Calculated properties

Within r2SCAN, Y<sub>2</sub>Mg<sub>3</sub>Ag<sub>2</sub> (space group C2/m, monoclinic) is found to have a g(E<sub>F</sub>) of 0.63 per eV per atom.

Within r2SCAN, La<sub>2</sub>IrPt<sub>3</sub>Al<sub>4</sub> (space group P-4m2, tetragonal) is found to have a g(E<sub>F</sub>) of 0.69 per eV per atom.